CuPd2Zn8 in P-1
functional: r2SCAN
energy above hull: 39 meV/atom
cohesive energy: 2.44 eV/atom
states at Fermi level: 0.26 per eV per atom
unenhanced Sommerfeld coefficient: 6.7 mJ/(mol K²)
density: 8.84 g/cm³

As2BaCrNi in I-4m2
functional: r2SCAN
energy above hull: 0.0 meV/atom
cohesive energy: 3.96 eV/atom
states at Fermi level: 0.30 per eV per atom
unenhanced Sommerfeld coefficient: 3.55 mJ/(mol K²)
density: 6.26 g/cm³

CuNiPd6 in C2/m
functional: r2SCAN
energy above hull: 23 meV/atom
cohesive energy: 4.16 eV/atom
states at Fermi level: 1.03 per eV per atom
unenhanced Sommerfeld coefficient: 19.36 mJ/(mol K²)
density: 11.16 g/cm³

Ni3Al alloyed with Pt at 2 of 15 Ni positions and Sn at 2 of 5 Al positions
functional: r2SCAN
volume change on forming from the elements: -9.95 %
heat of formation: -0.369 eV/atom
energy above competing phases: 0.020 eV/atom

NiPdZn10 in Imm2, uniaxially strained by +2.25% along [010], zero transverse strain
functional: PBEsol+DMFT
electronic heat capacity coefficient γ: 8.81 mJ/(mol K²)

InMgPt in F-43m
functional: r2SCAN
lowest optical phonon at the zone centre (negative if imaginary): 141.7 cm⁻¹
mean linear thermal expansion coefficient at 300 K: 11.01 10⁻⁶/K
mean Grüneisen parameter at 300 K: 1.632
heat capacity at constant pressure at 300 K: 73.44 J/(mol K)
entropy at 298.15 K: 113.70 J/(mol K)

PtRu6Ta5 in Immm
functional: PBEsol+DMFT
electronic heat capacity coefficient γ: 16.78 mJ/(mol K²)

Y4Rh3Ge in Pmm2
functional: r2SCAN
energy above hull: 60 meV/atom
cohesive energy: 5.45 eV/atom
states at Fermi level: 0.48 per eV per atom
unenhanced Sommerfeld coefficient: 9.04 mJ/(mol K²)
density: 7.06 g/cm³

Pt4Zn3Zr in Pmma
functional: r2SCAN
energy above hull: 27 meV/atom
cohesive energy: 4.88 eV/atom
states at Fermi level: 0.22 per eV per atom
unenhanced Sommerfeld coefficient: 4.24 mJ/(mol K²)
density: 14.47 g/cm³
formation energy with spin-orbit coupling: -0.748 eV/atom

BaO3Zn2 in Cmc2_1, temperature: 600
functional: self-consistent phonons (a learned potential corrected by r2SCAN, on DFT's structure as the potential relaxed it when warm)
vibrational entropy at 600 K by SCPH in a potential corrected to r2SCAN: 252.0 J/(mol K)
anharmonicity σ, without zero-point motion, at 600 K by SCPH in a potential corrected to r2SCAN: 0.35

Cl3La3O6U in P6_3/m
functional: r2SCAN
isochoric heat capacity (50 K): 72 J/(mol K)
isochoric heat capacity (100 K): 156 J/(mol K)
isochoric heat capacity (200 K): 242 J/(mol K)
isochoric heat capacity (298 K): 278 J/(mol K)
isochoric heat capacity (600 K): 311 J/(mol K)
isochoric heat capacity (1000 K): 320 J/(mol K)

NiRh4ZnAl2 in P4/mmm
functional: r2SCAN
energy above hull: 24 meV/atom
cohesive energy: 5.10 eV/atom
states at Fermi level: 0.35 per eV per atom
unenhanced Sommerfeld coefficient: 6.64 mJ/(mol K²)
density: 9.38 g/cm³

CoV3 in Pm-3n
functional: PBEsol+DMFT
electronic heat capacity coefficient γ: 8.356 mJ/(mol K²)

Ag3Ga2InO6 in C2/m
functional: PET-OMAD-S (machine-learned potential)
mean linear thermal expansion coefficient at 300 K: 8.657 10⁻⁶/K
mean Grüneisen parameter at 300 K: 1.310
heat capacity at constant pressure at 300 K: 245.6 J/(mol K)
entropy at 298.15 K: 288.0 J/(mol K)

Ca3Pd3Ge2 in Pnma
functional: r2SCAN
energy above hull: 23 meV/atom
cohesive energy: 4.10 eV/atom
states at Fermi level: 0.39 per eV per atom
unenhanced Sommerfeld coefficient: 7.36 mJ/(mol K²)
density: 5.69 g/cm³

Cl5CsMnTl2 in I4/mcm
functional: r2SCAN+U+rVV10
isochoric heat capacity (50 K): 127.8 J/(mol K)
isochoric heat capacity (100 K): 180.0 J/(mol K)
isochoric heat capacity (200 K): 208.8 J/(mol K)
isochoric heat capacity (298 K): 216.9 J/(mol K)
isochoric heat capacity (600 K): 222.3 J/(mol K)
isochoric heat capacity (1000 K): 224.1 J/(mol K)